compound, space group, system, method, remark, formation energy (E_F = E_g/2) [eV]
monoclinic Sr3Si2As4, C2/c, "O replacing As, at (0.24, 0.43, 0.25), Wyckoff 8f, defect E_form minimized over allowed chemical potentials", r2SCAN+rVV10 with HSE06 band edges, -, 1.46
W3Se4S2, P-6m2, "Nb on W's site, site 1a at 0 0 0, in the growth that favours it most", r2SCAN+rVV10 with HSE06 band edges, "further charges may be stable; The perfect crystal gains by a distortion that a defect or a carrier set off in another calculation, so it is probably unstable at 0 K, and these numbers are for the undistorted form", -0.39
monoclinic RbGaCr2O8 (rubidium gallium chromium oxide), C2/m, "H interstitial defect, Δμ from equilibrium with the host's decomposition products", r2SCAN with HSE06 band edges, -, 0.66
monoclinic silicon(IV) selenide (SiSe2), P2_1/c, "As replacing Se, Wyck. 4e, frac. coords 0.49 0.19 0.73, defect's lowest-energy growth limit", r2SCAN+rVV10 with HSE06 band edges, -, 1.07
h-boron nitride, -, "Ti interstitial defect, at the defect's most favorable μ limit", r2SCAN+rVV10 with HSE06 band edges, -, 4.49
β-trisilicon tetranitride, P6_3/m, "Ge replacing Si, at the defect's most favorable μ limit", r2SCAN with HSE06 band edges, -, 1.20
tetragonal Cu4SiP8, I4_1/a, "As replacing P, at (0.09, 0.14, 0.37), Wyckoff 16f, defect E_form minimized over allowed chemical potentials", r2SCAN with HSE06 band edges, -, 0.14
La4Si2O7S3, I41/amd, "P on Si's site, in the growth that favours it most", r2SCAN with HSE06 band edges, further charges may be stable, 0.62
rhombohedral octalithium plumbate (Li8PbO6), R-3, "Sb replacing Pb, at the defect's most favorable μ limit", r2SCAN with HSE06 band edges, further charges may be stable, -0.14
Mo2Se3S, P3m1, "N on Se's site, site 1b at 1/3 2/3 0.87, in the growth that favours it most", r2SCAN+rVV10 with HSE06 band edges, -, 1.15
trigonal Hf2N2S, P-3m1, "interstitial S, at the defect's most favorable μ limit", r2SCAN with HSE06 band edges, further charges may be stable, 4.24
tetragonal AgBi4F13 (silver bismuth fluoride), I-4, "interstitial Bi, at the defect's most favorable μ limit", r2SCAN with HSE06 band edges, further charges may be stable, 4.49